We ran r2SCAN+D3(BJ) on the point defect Ir_Sn in tetragonal tin disulfide in #141 (1 in 8) and found that its ΔE_sub is 0.4 eV.
We ran rVV10 on Cu substituting for Te (site 3 of 3) in alpha-As2Te3 in C2/m (1 in 18) and found that its ΔE_sub is 1.5 eV.
We ran optB88-vdW on Ag substituting for Sr in SrCuO2 in Cmcm (1 in 8) (remark: doubtful: it includes the strain energy of another functional's geometry) and found that its ΔE_sub is 5.7 eV.
When the point defect Ge_Sn in monoclinic Sn₂TaHfS₈ in #12 (1 in 4) is calculated with rev-vdW-DF2 (remark: doubtful: it includes the strain energy of another functional's geometry), the ΔE_sub is 0.2 eV.
We ran r2SCAN+rVV10 on Ni substituting for Pd (next to 1 In, 6 Pd and 7 Ti) in Ti2Pd3In in P-3m1 (1 in 18) and found that its ΔE_sub is 0.4 eV.
We ran OFR2 on Bi substituting for Cr in C15 NbCr2 in Fd-3m (1 in 16) and found that its ΔE_sub is 1.7 eV.